First-principles data

Task: estimate the HSE06 hybrid DFT result for a (102)-oriented surface of layered perovskite NaLaTiO4 (outermost layer Na, subsurface O, from the bulk band edges).
Answer: surface ionization potential 6.11 eV

Q: What does r²SCAN+rVV10 give for bcc Nb(110)/tetragonal Zr2Ni(211)?
A: The work of interfacial separation is 4.03 J/m², the shortest nearest-neighbour distance across the interface is 2.53 Å and the contact potential difference Φ(Nb) − Φ(Zr2Ni) is 0.78 eV.

Q: What does r²SCAN+rVV10 give for Bi1 Sb3 Te6 in P21/m?
A: The E_form is -0.13 eV per atom.

Task: estimate the r2SCAN meta-GGA result for hafnium aluminum phosphide (Hf4AlP) in P4/mcc.
Answer: density of states at the Fermi level 0.39 per eV per atom

Task: estimate the r²SCAN+rVV10 result for bismuth gold indium selenide (BiAuIn4Se8) in R3m.
Answer: conduction-band effective mass 0.24 m_e

Q: What does r²SCAN+U+rVV10 give for cobalt iron oxide (Co5FeO12) in C2/m?
A: The Vzz at the Fe nucleus is 2.63 ×10²¹ V/m² and the electric field gradient asymmetry η at the iron nucleus is 0.00.

Task: estimate the HSE06 hybrid DFT result for Ge3P4 in P-43m.
Answer: theoretical minimum direct energy gap 0.82 eV, crystallographic density Dx 3.99 g cm⁻³ and energy above the convex hull of competing phases 54 meV per atom

Q: What does PET-MAD-S 1.6 (machine-learned potential) give for Na2PbGeTe4 in I-42m?
A: The E_form is -0.60 eV per atom.

Task: estimate the r2SCAN meta-GGA result for Ni5GaAl2 intermetallic in Cmmm.
Answer: ε2 at 0.5 eV excluding the intraband (Drude) term 29, ε2 at 0.75 eV excluding the intraband (Drude) term 57, ε2 at 1 eV excluding the intraband (Drude) term 46, ε2 at 1.25 eV excluding the intraband (Drude) term 44, ε2 at 1.5 eV excluding the intraband (Drude) term 34 and ε2 at 2 eV excluding the intraband (Drude) term 17

Q: What does rVV10 give for cadmium zinc telluride (Cd4ZnTe5) in R3m?
A: The theoretical E_gap is 0.42 eV.
Experiment gives Cd0.8Zn0.2Te (alloy, F-43m) an optical gap of 1.57 eV (300 K, transmission cut-on energy, optical transmission).

Q: What does r2SCAN meta-GGA give for palladium gold fluoride (PdAuF5) in P-1?
A: The dNN(Au–F) is 1.94 Å and the dNN(Pd–F) is 2.07 Å.

Task: estimate the r2SCAN meta-GGA result for HfNiPd2 intermetallic in P4/mmm.
Answer: dNN(Hf–Ni) 2.75 Å and NN Pd–Pd separation 2.75 Å

Q: What does HSE06 hybrid DFT give for a Sc_Si-Sc_Si pair in 4H-silicon carbide in P63mc?
A: The binding energy of the complex (Sc_Si^0 + Sc_Si^0 → (Sc_Si–Sc_Si)^0, isolated defects minus complex) is -0.02 eV, the binding energy of the complex (Sc_Si^- + Sc_Si^0 → (Sc_Si–Sc_Si)^-, isolated defects minus complex) is -0.03 eV and the binding energy of the complex (Sc_Si^- + Sc_Si^- → (Sc_Si–Sc_Si)^2-, isolated defects minus complex) is -0.48 eV.

Task: estimate the DFT (PBEsol) result for a (001)-oriented surface of RuCo2Ni2 intermetallic in C2/m (10.6 Å film).
Answer: surface energy σ 3.11 J/m²

Q: What does r2SCAN meta-GGA give for TbHg3 in P63/mmc?
A: The unscreened Drude plasma energy is 5.09 eV, the quasi-static Q_LSPR (−ε1/ε2) at 633 nm is 0.95, the solar-weighted absorptance of an optically thick sample is 29 %, the light transmittance τv of a 10 nm layer is 30 % and the average interband ε₂ between 800 and 2500 nm is 50.

Task: estimate the r2SCAN meta-GGA result for As2 O7 Sr1 Zn1 in P21/c.
Answer: electron Fröhlich coupling constant 2.36, binding energy of the electron polaron 123 meV, electron polaron effective mass 0.70 m_e and effective longitudinal optical phonon frequency 50 meV

Task: estimate the r²SCAN+U result for O'3-NaNiO2 in C2/m.
Answer: Na RMS displacement per axis at 298 K 0.086 Å, Ni RMS displacement per axis at 298 K 0.058 Å and O RMS displacement per axis at 298 K 0.071 Å

Task: estimate the PBE0 result for monazite-type lanthanum vanadate.
Answer: E_form -3.17 eV per atom

Task: estimate the r2SCAN meta-GGA result for C2 Ca1 O6 Pd1 in R-3 (at 600 K).
Answer: phononic part of the thermal conductivity 2.7 W/(m·K), phonon thermal conductivity of the isotopically pure crystal 2.7 W/(m·K), κL at 100 nm grain size 2.3 W/(m·K), lattice thermal diffusivity 0.89 mm²/s, heat capacity at constant volume (Cv) 3.02 MJ/(m³ K) and Cv-weighted anharmonic phonon linewidth as % of frequency 4.5

Q: What does r2SCAN meta-GGA give for LaIrGe2 in Immm?
A: The E_form is -0.87 eV per atom.

Task: estimate the HSE06 hybrid DFT result for K2UZrO6 in Fm-3m.
Answer: theoretical E_gap 3.87 eV

Task: estimate the HSEsol result for Ag1 Au4 Br2 I3 in C2221.
Answer: theoretical minimum direct energy gap 2.82 eV, theoretical energy gap including spin-orbit interaction 2.57 eV, crystallographic density Dx 7.45 g cm⁻³ and energy above the convex hull of competing phases 23 meV per atom

Q: What does r2SCAN meta-GGA give for cesium rubidium plutonium oxide (Cs2Rb2PuO6) in C2/m?
A: The E_form is -1.96 eV per atom.

Q: What does r2SCAN meta-GGA give for Y2Pd8As in P4/mmm?
A: The elastic shear modulus is 53.4 GPa, the Young's modulus is 143 GPa, the Poisson's ratio is 0.33, the crystallographic density Dx is 9.82 g cm⁻³, the bulk modulus B is 143 GPa and the universal anisotropy index (5G_V/GR + KV/KR − 6) is 0.10.